We ran DFT (r2SCAN) on Zr6NiGe2 [No. 189] and found that its ΔE_hull is 35 meV per atom, its atomization energy per atom is 5.78 eV atom⁻¹, its DOS at EF is 0.98 per eV per atom, its bare Sommerfeld coefficient is 20.79 mJ/(mol K²) and its mass per unit volume is 7.03 g cm⁻³. We ran DFT (r2SCAN) on Sr6AlIr2O12 [No. 12] and found that its heat capacity at 50 K and constant volume is 80 J/(mol K), its heat capacity at 100 K and constant volume is 210 J/(mol K), its heat capacity at 200 K and constant volume is 361 J/(mol K), its heat capacity at 298 K and constant volume is 430 J/(mol K), its heat capacity at 600 K and constant volume is 496 J/(mol K) and its heat capacity at 1000 K and constant volume is 512 J/(mol K).